Simulation summary

Crystal & Space group & Case & Method & Mean surface energy [J/m²] & Mean tensile surface stress averaged over directions [N/m] \\
\hline
La₃Pd₂ZnIn₃(11-21) surface & P-62m & terminated by a half-occupied layer of ZnIn, with 2 Pd beneath and, on the other side, terminated by a half-occupied layer of ZnIn, with La beneath & r2SCAN meta-GGA & 1.00 & 0.9 \\